DFT results

AgPbBr3 (#6), (001) plane strained biaxially by +2.4%, remaining dimensions unchanged; DFT (r2SCAN) (remark: doubtful: two programs disagree under PBEsol); longest center-to-vertex distance in the Br coordination polyhedron 3.234 Å